First-principles data

| crystal | space group | method | total magnetic moment [μB/formula unit] |
|---|---|---|---|
| triclinic Y₈In₇SbO₂₄ | P-1, #2 | r2SCANh | 0.00 |